DFT results

Crystal  Space group  Method  Result
InSn2  I4/mmm  PBEsol  unit cell volume 157.7 Å³; number of formula units Z 2
Hf(CN2)2  Pbcn  r2SCAN  unit cell volume (Z = 4) 452.2 Å³
tetragonal HgZnSe2  I-42d  WC  unit cell volume 414.1 Å³; number of atoms in the cell 16
monoclinic La2Al2SeS3  Cm  PET-OMat-S+D3(BJ) (machine-learned potential)  unit cell volume 356.1 Å³; number of atoms in the cell 16
orthorhombic BaAgZn2  Cmcm  r2SCAN  unit cell volume (16 atoms) 401.4 Å³
tetragonal Ag2BeSiTe4  I-4  r2SCAN  unit cell volume 449.1 Å³; number of formula units Z 2
α-Li3Sb  -  SevenNet-l3i5 (machine-learned potential)  unit cell volume (8 atoms) 159.8 Å³
trigonal InGaSbAs  P3m1  MACE-MPA-0 (machine-learned potential)  unit cell volume 359.5 Å³; number of formula units Z 3
monoclinic Y8IrCu2  C2/m  r2SCAN  unit cell volume 568.7 Å³; number of atoms in the cell 22
CaZrNb2O8  I-4m2  PBEsol  unit cell volume 328.8 Å³; number of formula units Z 2
rhombohedral HfZrIrGa3  R3m  PET-OMat-S (machine-learned potential)  unit cell volume (hexagonal axes) 305.2 Å³; number of formula units Z 3
cubic TiO2  Fm-3m  LDA+U  unit cell volume 110.2 Å³; number of formula units Z 4